First-principles data

| Compound | Space group | Functional | Remark | Result |
|---|---|---|---|---|
| Fe2LiIO6 | R3, no. 146 | DFT-r2SCAN | - | unit-cell volume (hexagonal axes, 30 atoms) 342.3 Å³; volume per atom 11.41 Å³ |
| Sc3InBN5 | Imm2 | PET-OMAD-S (machine-learned potential) | - | volume of the conventional unit cell (Z = 2) 219.9 Å³ |
| GaSc3N4 | Pm-3m, no. 221 | SevenNet-l3i5 (machine-learned potential) | - | unit-cell volume 89.79 Å³; number of formula units Z 1; volume per atom 11.22 Å³ |
| WLiO3 | P2_1/c, no. 14 | r2SCAN+rVV10 | - | cell volume V (20 atoms) 207.2 Å³ |
| Pb4Hg3Br10 | I422 | r2SCAN+rVV10 | - | unit cell volume 1079 Å³; number of formula units Z 2 |
| LiK3F4 | Pm-3m, no. 221 | DFT-r2SCAN | - | unit cell volume 136.9 Å³; number of formula units Z 1; volume per atom 17.11 Å³ |
| Pb2Ru3VNb | R3m, no. 160 | PET-OMAD-S (machine-learned potential) | - | unit cell volume (hexagonal axes, Z = 3) 362.7 Å³ |
| AgPbF6 | P-1 | DFT-r2SCAN | - | unit cell volume 122.6 Å³; number of atoms in the cell 8; volume per atom 15.32 Å³ |
| silicon carbide | P2_1/c, no. 14 | DFT-r2SCAN | - | cell volume 422.8 Å³; number of formula units Z 20 |
| Ag2NiAu9 | C2/m | MACE-MPA-0 (machine-learned potential) | - | unit cell volume (24 atoms) 419.0 Å³ |
| Al3PtSr | I4mm, no. 107 | DFT (LDA) | - | volume of the unit cell (Z = 2) 200.0 Å³ |
| TlI-type silver chloride | Cmcm, no. 63 | DFT-PBEsol | doubtful: it relaxed to a cell whose proportions differ from the given one's by over 8% | cell volume V (8 atoms) 151.7 Å³; volume per atom 18.96 Å³ |
| Al2Ru3Y | P6/mmm, no. 191 | revPBE | - | volume of the unit cell (6 atoms) 104.2 Å³ |
| MgCa2S3 | P-3m1, no. 164 | DFT-PBEsol | - | unit-cell volume (6 atoms) 123.6 Å³; volume per atom 20.60 Å³ |
| HfVSn2O8 | Immm | DFT-r2SCAN | - | unit-cell volume (24 atoms) 280.0 Å³ |
| AlSc2N3 | P-3m1, no. 164 | DFT-r2SCAN | - | unit cell volume (Z = 1) 62.34 Å³; volume per atom 10.39 Å³ |
| Mo2W2S7Se | Pm, no. 6 | PBE+D3(BJ) | - | cell volume V 211.3 Å³; number of atoms in the cell 12; volume per atom 17.61 Å³ |
| Pt5AgSi | P4/mmm | optB88-vdW | - | volume of the conventional unit cell 112.5 Å³; number of atoms in the cell 7 |
| Nb2PbBaO6 | Fm-3m, no. 225 | vdW-DF-cx | - | volume of the unit cell 541.8 Å³; number of formula units Z 4; volume per atom 13.55 Å³ |
| Al2GaP2As | I-4m2, no. 119 | DFT (LDA) | - | unit cell volume (Z = 2) 246.8 Å³ |
| RuTa7 | I4/mmm, no. 139 | DFT-PBEsol | - | unit-cell volume 271.8 Å³; number of atoms in the cell 16 |
| RuGaO4 | P21/c | DFT-PBEsol | doubtful | conventional cell volume (Z = 2) 122.7 Å³ |
| Ti3InN2 | P6_3/mmc, no. 194 | DFT-r2SCAN | - | unit cell volume 152.0 Å³; number of atoms in the cell 12 |
| InAlN2 | P4/mmm, no. 123 | PBE+D3 | - | cell volume 43.30 Å³; number of atoms in the cell 4 |